DFT results

- orthorhombic Ca2Ag5Au4 (Fmmm, #69): DFT-r2SCAN Ag–Ag nearest-neighbor distance 2.70 Å, Ag–Au nearest-neighbor distance 2.77 Å, Ca–Au nearest-neighbor distance 3.15 Å
- orthorhombic Sc2RuGe2 (Immm, #71): DFT-r2SCAN Ge–Ge nearest-neighbor distance 2.47 Å, Ru–Ge nearest-neighbor distance 2.47 Å, Sc–Ge nearest-neighbor distance 2.80 Å
- monoclinic Sr3Cu4Si2 (C2/m, #12): DFT-r2SCAN Cu–Si nearest-neighbor distance 2.44 Å, Sr–Cu nearest-neighbor distance 2.96 Å
- rhombohedral Na2AmAtO6 (R-3, #148): DFT-r2SCAN At–O nearest-neighbor distance 2.12 Å, Am–O nearest-neighbor distance 2.14 Å, Na–O nearest-neighbor distance 2.34 Å
- CsAgBr2 (Cmcm): r2SCAN+rVV10 Ag–Br nearest-neighbor distance 2.64 Å, Cs–Br nearest-neighbor distance 3.59 Å
- orthorhombic La(OH)2Cl (Pnma, #62): DFT-r2SCAN O–H nearest-neighbor distance 0.97 Å, La–O nearest-neighbor distance 2.46 Å, H–Cl nearest-neighbor distance 2.53 Å
- orthorhombic AcUPu2O8 (Pmmm, #47): DFT-r2SCAN U–O nearest-neighbor distance 2.17 Å, Pu–O nearest-neighbor distance 2.30 Å, Ac–O nearest-neighbor distance 2.51 Å
- triclinic YZn2Ga3 (P-1, #2): DFT-r2SCAN Zn–Ga nearest-neighbor distance 2.42 Å, Y–Ga nearest-neighbor distance 3.04 Å
- trigonal Ba3Zn2NpO9 (P-3m1, #164): DFT-r2SCAN Np–O nearest-neighbor distance 2.01 Å, Zn–O nearest-neighbor distance 2.01 Å, Ba–O nearest-neighbor distance 2.78 Å
- Ni(H2PO2)2·6H2O (C2/c): r2SCAN+rVV10 H–O nearest-neighbor distance 0.98 Å, H–P nearest-neighbor distance 1.40 Å, P–O nearest-neighbor distance 1.52 Å, Ni–O nearest-neighbor distance 2.02 Å
- monoclinic Mg3AuGa3 (C2/m, #12): DFT-r2SCAN Ga–Ga nearest-neighbor distance 2.56 Å, Au–Ga nearest-neighbor distance 2.63 Å, Mg–Ga nearest-neighbor distance 2.71 Å, Mg–Au nearest-neighbor distance 2.77 Å
- triclinic C16H14O4S (P-1, #2): r2SCAN+rVV10 H–O nearest-neighbor distance 0.98 Å, C–H nearest-neighbor distance 1.08 Å, C–O nearest-neighbor distance 1.21 Å, C–C nearest-neighbor distance 1.38 Å, C–S nearest-neighbor distance 1.71 Å
- Gd2AsBr2 (P-3m1): r2SCAN+rVV10 Gd–As nearest-neighbor distance 2.85 Å, Gd–Br nearest-neighbor distance 2.96 Å
- BaSiN2 (Cmce): DFT-r2SCAN Si–N nearest-neighbor distance 1.72 Å, Ba–N nearest-neighbor distance 2.80 Å
- monoclinic La3Ir2Sn4 (C2/m, #12): DFT-r2SCAN Ir–Sn nearest-neighbor distance 2.66 Å, La–Ir nearest-neighbor distance 3.12 Å, La–Sn nearest-neighbor distance 3.29 Å
- orthorhombic La2Fe3Si5 (Ibam, #72): DFT-r2SCAN Fe–Si nearest-neighbor distance 2.38 Å, La–Si nearest-neighbor distance 3.03 Å